| Formula | Symmetry | Method | Result |
|---|---|---|---|
| monoclinic Cr2BrCl3 | Pm | r2SCAN+U+rVV10 | largest spin moment within a sphere 3.45 μB |
| BaY2CoO5 | Pnma | r2SCAN+U | largest spin moment within a sphere 2.50 μB; best other order less best altermagnet -0.8 meV per magnetic atom |